Simulation summary

| formula | symmetry | system | method | result |
|---|---|---|---|---|
| monoclinic Li2B2O3F2 | P2_1 | - | r2SCAN | D_calc 2.64 g/cm^3; decomposition energy ΔEd (compound minus competing phases) 77 meV per atom; cohesive energy (E_coh) 5.62 eV per atom |
| NaYb3TaO6 | R-3c | no spin | r²SCANh | calculated direct band gap 1.34 eV; D_calc 9.59 g/cm^3 |